Calculated properties

Compound	Symmetry	System	Method	Computed energy band gap [eV]	observed
rock salt YN	-	-	HSE06	1.08	band gap = 1.5 eV
La2Ag2GeSi	#156	-	HSE06	0.00	-
RaIr2O6	#162	-	HSE06	1.44	-
TiNb5NiPt	#25	-	HISS+SOC	0.00	-
Cu3Sn2	C2/m	-	HSE06	0.00	-
Pt3PdCoNiGe6	#6	-	HSE12s	0.00	-
B2CO5	#36	-	r²SCAN	8.14	-
AgMoCl6	#148	-	HSE06	0.56	-
Pb3CdSSe3	Imm2	-0.5% biaxial strain in the (001) plane	HSE12	1.48	-
Mn4Rh2As3	#38	-	r²SCAN	0.00	-
C5N4	#161	3 GPa	r2SCAN+D3(BJ)	5.66	-
CsAgMnSe2	#119	-	r2SCAN+rVV10	1.99	-
ZrMo3B4	#25	-	HSE06	0.00	-
Sr2Ta2O7	#63	-	HSE06	4.46	band gap = 4.6 eV (powder)
Sr2Ca2SiGeO8	C2	-	BLYP+D3(BJ)	3.85	-
MgHg2ZnO4	#25	-	rev-vdW-DF2	0.00	-